Computed values

formula	symmetry	case	functional	result	measured
BaLa3Cr3TiO12	Pmmm	-	r2SCAN+U	maximum local moment m_max 2.33 μ_B; net magnetization 0.00 T; energy of the lowest non-ferromagnetic order relative to the ferromagnetic state -95 meV per magnetic atom	-
BiLu2LaO6	Pmn2_1	-	r2SCAN meta-GGA	average volume per atom 14.6 Å3/atom	-
TiGe2TaO6	Fm-3m	-	DFT (PBE)	mean density of states in a window of roughly ±0.2 eV centred on E_F 0.436 states/eV per atom	-
In2BaTe4	Cccm	-	r2SCAN+rVV10	calculated smallest direct gap 1.40 eV	-
CoPd	R-3m	1 + 1 superlattice	DFT (PBE)	calculated bandgap 0.00 eV	Pd0.5Co0.5 (alloy): band gap 0 eV (metallic, no gap)
YLa3S4	Pm-3m	-	DFT (PBEsol)	calculated bandgap 0.00 eV	-
RuFeSb	F-43m	-	r2SCAN meta-GGA	formation enthalpy -0.01 eV/atom	-
Au2CuKS2	P2_1/m	-	DD-r2SCANH with spin-orbit coupling	calculated bandgap 2.17 eV	-
potassium trichloride (KCl3)	R-3m	-	r2SCAN meta-GGA	calculated smallest direct gap 2.89 eV	-
KPt5C11N11	C2	-	r2SCAN meta-GGA	density 4.18 g/cm³; formation energy ΔE_cp relative to the most competing phases 178 meV atom⁻¹; energy of cohesion 5.80 eV/atom	-
Fe4ScY	F-43m	-	r2SCAN meta-GGA	calculated bandgap 0.00 eV	-
TiNiCu4Se4	I-4	-	r2SCAN+rVV10	average volume per atom 17.6 Å3/atom	-